compound, symmetry, system, functional, remark, result, experimental value
cubic CaPt4In, #216, -, r2SCAN, -, density of states at the Fermi level 0.35 per eV per atom, -
monoclinic CsNbS5, #14, -, r²SCANh, -, volume per atom 27.0 Å³/atom, -
K2GaH5, P4/mmm, -, HSE06, doubtful: two programs disagree under PBEsol, ⟨d_NN⟩ 2.016 Å; avg. NN distance at the Ga site (6 neighbors) 1.778 Å, -
orthorhombic KCeThTe6, #38, -, r²SCAN+rVV10, -, volume per atom 35.5 Å³/atom, -
K2Al(IO3)6, R-3, -, r2SCAN, -, ρλ along the worst axis 285 ×10⁻¹⁶ Ω m²; transport spin polarization -70 %, -
trigonal VSn4S10, #164, -, r²SCAN+D3(BJ), -, formation energy per atom -0.66 eV per atom, -
monoclinic InAl2As3, #9, -, SCAN0, -, calculated band gap 2.89 eV, -
cubic UO2 (urania), #225, -, vdW-DF-cx, -, a 5.372 Å, "a = 5.462 Å (fcc, below 31 K)"
CuZn2InO4, P-3m1, (11-20) surface, r2SCAN, -, E_surf 1.13 J m⁻², -
Fe3Rh2, P4/mmm, -, r2SCAN, -, net magnetic moment μ 2.29 μB per atom, Fe0.6Rh0.4 (alloy): saturation moment per atom = 2.26 μB (0 K)
tetragonal YNi5Al2, #139, -, RPA@r²SCAN, -, formation energy per atom -0.43 eV per atom, -
tetragonal Yb8CoBi3N3, #123, -, r²SCAN+rVV10, -, maximum local magnetic moment 1.69 Bohr magnetons; saturation magnetization 0.04 T; modulus of the electron spin polarization P(E_F) 57 %; E(lowest non-FM order) − E(FM) -9 meV per magnetic atom, -